DFT results

Calculations on MgBaGe4 (P6/mmm) with DFT-r2SCAN yield an E_form of -0.23 eV/atom.

With DFT-r2SCAN, we obtain for potassium silyl (R3m) an E_form of -0.16 eV/atom.

With r²SCAN+rVV10, we obtain for KTiF4 (P4/mmm) an E_form of -3.47 eV/atom.

Calculations on GaPSeS3 (P21/c) with r²SCAN+rVV10 yield an E_form of -0.46 eV/atom.

With DFT-r2SCAN, we obtain for InSc2 (P63/mmc) an E_form of -0.48 eV/atom.

Calculations on Cs2TeSeS (Cc) with r²SCAN+rVV10 yield an E_form of -1.04 eV/atom.

With r²SCAN+U, we obtain for CsMnO2 (P41212) an E_form of -1.80 eV/atom.

Calculations on SnCs2As2 (Ibam) with DFT-HSE06 yield an E_form of -0.51 eV/atom.

With r²SCAN+rVV10, we obtain for Os2ScSb (Fm-3m) an E_form of -0.22 eV/atom.

Calculations on Co4Fe5Ge3O16 (Cm) with r²SCAN+U yield an E_form of -1.62 eV/atom.

Calculations on SnAl3Dy2La10 (Pm) with DFT-r2SCAN yield an E_form of -0.32 eV/atom.

Calculations on KAsH2 (P21) with r²SCAN+rVV10 yield an E_form of -0.30 eV/atom.